Calculated properties

Mn2FePb (F-43m) was studied in r2SCAN+rVV10 (remark: not the ground state), where its magnetic moment equals 10.12 μB/formula unit.
Within r2SCAN+rVV10, Zn4InP5 (P-3m1) is found to have a magnetic moment of 0.00 μB/formula unit.
Within r2SCAN+rVV10, Ag2MnSe3S (P2_1/m) is found to have a magnetic moment of 0.00 μB/formula unit.
Ba3Lu2O6 (Cmce) was studied in DFT (r2SCAN), where its magnetic moment equals 0.00 μB/formula unit.
Within DFT (r2SCAN), ClF5 (P4/n) is found to have a magnetic moment of 0.00 μB/formula unit.
Nb2PtTe6 (P-31m) was studied in vdW-DF-cx, where its magnetic moment equals 0.00 μB/formula unit.
Within r2SCAN+rVV10, InI7 (P-1) is found to have a magnetic moment of 0.00 μB/formula unit.
SrCa5Ir2O12 (P1) was studied in DFT (LDA), where its magnetic moment equals 0.00 μB/formula unit.
BaCa2V2O8 (R-3) was studied in DFT (r2SCAN), where its magnetic moment equals 0.00 μB/formula unit.
Within DFT (r2SCAN), LaMg3Co8 (R3m) is found to have a magnetic moment of 11.86 μB/formula unit.
RuCoNi (P3m1) was studied in DFT-PBE (remark: another spin order may be lower), where its magnetic moment equals 1.70 μB/formula unit.
Within rev-vdW-DF2, ZrI (P-3m1) is found to have a magnetic moment of 0.00 μB/formula unit.
Within r2SCAN+rVV10, TlSnF3 (R3m) is found to have a magnetic moment of 0.00 μB/formula unit.
MnNiS2 (R-3m) was studied in hybrid DFT (HSE06), where its magnetic moment equals 2.93 μB/formula unit.
γ′-Ni3Al (Pm-3m) was studied in DFT (r2SCAN), where its magnetic moment equals 0.88 μB/formula unit.
Within DFT (LDA), Mg5Ag9 (Cm) is found to have a magnetic moment of 0.00 μB/formula unit.
Within DFT (r2SCAN), LiMgPd2 (Fm-3m) is found to have a magnetic moment of 0.00 μB/formula unit.
Within DFT-PBEsol, ScRuSi (P-62m) is found to have a magnetic moment of 0.00 μB/formula unit.
Within DFT (r2SCAN), TmCrGe (P4/nmm) (remark: 4f moments left out) is found to have a magnetic moment of 0.00 μB/formula unit.
Y7TaPd40Sn8 (I4/mmm) was studied in DFT (r2SCAN), where its magnetic moment equals 0.00 μB/formula unit.
Within DFT (r2SCAN), BaB2O4 (P21/c) is found to have a magnetic moment of 0.00 μB/formula unit.
Mg5MnRh6 (Cmmm) was studied in DFT (r2SCAN), where its magnetic moment equals 0.00 μB/formula unit.
Ag3Sn2Ge3P6 (I-43m) was studied in DFT (r2SCAN), where its magnetic moment equals 0.00 μB/formula unit.
Within r2SCAN+rVV10, Tl2Bi3O4Br3 (P4/mmm) is found to have a magnetic moment of 0.00 μB/formula unit.